Simulation summary

monoclinic Tb2MgTiO6 (space group P2_1/c) by r²SCANh -> unit cell volume 225.2 Å³, number of atoms in the cell 20
cubic Ti12Zn2AlGa (space group Fm-3) by SevenNet-0 (machine-learned potential) -> unit cell volume (64 atoms) 1041 Å³, volume per atom 16.27 Å³
Nd2Ge3Te5Se5 (space group Pmn21) by vdW-DF3-opt2 -> unit cell volume 816.9 Å³, number of formula units Z 2, volume per atom 27.23 Å³
CaZnOTe (space group P63mc) by PBEsol+U -> unit cell volume (Z = 2) 165.6 Å³
Sn3SSe2 (space group I4/mmm) by GGA-PBEsol -> unit cell volume 305.8 Å³, number of formula units Z 2
Co (space group Fm-3m) by GGA-PBE -> unit cell volume (4 atoms) 43.77 Å³
cubic Rb3TeH (space group Pm-3m) by DFT-LDA -> unit cell volume (Z = 1) 159.9 Å³
orthorhombic PdPt2Au2Ag (space group Amm2) by GGA-PBEsol -> unit cell volume 189.8 Å³, number of formula units Z 2, volume per atom 15.81 Å³
PbCdSn2TeSe3 (space group Pmmm) by GGA-PBEsol -> unit cell volume (Z = 1) 215.6 Å³, volume per atom 26.95 Å³
cubic lithium orthoplumbate (space group P-43m) by r²SCANh -> unit cell volume (9 atoms) 95.04 Å³
cubic Ra2Si (space group Fm-3m) by GGA-PBEsol -> unit cell volume (Z = 4) 518.4 Å³
monoclinic BiPtAlSe4 (space group Pm) by r²SCAN+rVV10 -> unit cell volume 324.0 Å³, number of atoms in the cell 14
monoclinic strontium peroxide (space group C2/c) by r²SCAN -> unit cell volume 181.1 Å³, number of formula units Z 4
Mn6CoNi3 (space group P4mm) by SevenNet-l3i5 (machine-learned potential) -> unit cell volume (Z = 1) 110.0 Å³, volume per atom 11.00 Å³
enargite Cu3AsS4 by r²SCAN -> unit cell volume 289.4 Å³, number of atoms in the cell 16
hexagonal terbium diboride (space group P6/mmm) by rVV10 -> unit cell volume (Z = 1) 37.32 Å³, volume per atom 12.44 Å³
monoclinic ZrTiSn2Se8 (space group P2/m) by vdW-DF-cx -> unit cell volume (12 atoms) 304.9 Å³
MgMnPt4Au2N2 (space group I4/mmm) by HISS (remark: not the ground state) -> unit cell volume (Z = 2) 281.0 Å³, volume per atom 14.05 Å³
orthorhombic MoAlO4 (space group Cmmm) by PET-OMat-S (machine-learned potential) (remark: doubtful: it relaxed to a cell whose proportions differ from the given one's by over 8%) -> unit cell volume (Z = 2) 124.0 Å³, volume per atom 10.34 Å³
rhombohedral SrZn2Au2Al2 (space group R-3m) by r²SCAN -> unit cell volume (hexagonal axes, Z = 3) 432.2 Å³
AuCu4InSn2 (space group Pmm2) by DFT-LDA -> unit cell volume 137.2 Å³, number of atoms in the cell 8, volume per atom 17.15 Å³
orthorhombic BiSbS2I2 (space group Pmc2_1) by PBE+D3(BJ) -> unit cell volume 352.0 Å³, number of formula units Z 2
orthorhombic V3Mn (space group Cmmm) by HSE -> unit cell volume (Z = 2) 97.95 Å³
CoPtSi (space group P63/mmc) by GGA-PBEsol -> unit cell volume (Z = 2) 73.27 Å³